DFT results

- hafnium platinum nickel germanide Hf3Pt2NiGe3 [P3m1]: PET-OMat-S+D3(BJ) (machine-learned potential) heat of formation -0.87 eV/atom
- lithium barium silver phosphide LiBa2AgP2 [P-6m2]: DFT-r2SCAN hole effective mass (harmonic mean over directions) 0.190 m_0
- calcium beryllium fluoride CaBeF4 [I41/a]: r2SCAN shifted to the HSE06 gap refractive index perpendicular to the c axis at 589 nm 1.44, index of refraction along c at a wavelength of 589 nm 1.45; vs experiment: CaBeF4 (I41/amd): refractive index = 1.388 (at 589 nm, least principal value), refractive index = 1.393 (at 589 nm, greatest principal value)
- Sc-Pt-Au compound ScPt2Au [I4/mmm]: DFT-r2SCAN minimum Pt–Au interatomic distance 2.85 angstrom, minimum Sc–Pt interatomic distance 2.85 angstrom
- potassium telluride KTe4 [P21/c]: r2SCAN+rVV10 shear modulus of elasticity 8 GPa, modulus of elasticity in tension 20 GPa
- CsSbP2O8 [P-3]: DFT-r2SCAN shear modulus of elasticity 28.7 GPa, modulus of elasticity in tension 66.8 GPa, Poisson's ratio (μ) 0.16, mass per unit volume 3.91 g/cm^3, incompressibility K 30.9 GPa, Ranganathan–Ostoja-Starzewski anisotropy index 1.1
- Zr-Nb-Ag compound Zr2NbAg [P4/mmm]: r2SCAN-L atomic volume 20.5 Å³/atom
- bismuth titanium ruthenium oxide BiTiRuO6 [P312]: DFT-r2SCAN heat of formation -1.92 eV/atom
- Nb-V-Pt compound NbVPt2 [Cmmm]: DFT-r2SCAN N(E_F) 0.61 per eV per atom
- AuBaTeF [P4/nmm]: HSE06 with spin–orbit coupling intrinsic carrier concentration at 900 K 1.7e+16 cm^-3
- MgBa2C6O6N6 [R-3], (0001) facet, outermost layer Ba, subsurface C3O3N3, from the bulk band edges: DFT-HSE06 surface ionisation energy 6.10 eV
- palladium platinum boride Pd2Pt5B2 [P-1]: DFT-r2SCAN palladium electric field gradient (V_zz) 3.60 ×10²¹ V/m², quadrupole asymmetry parameter for palladium 0.21, magnitude of C_Q(Pd) 57.4 MHz, highest zero-field quadrupole resonance frequency of the Pd nuclei 17.1 MHz, boron electric field gradient (V_zz) -0.90 ×10²¹ V/m², quadrupole asymmetry parameter for boron 0.66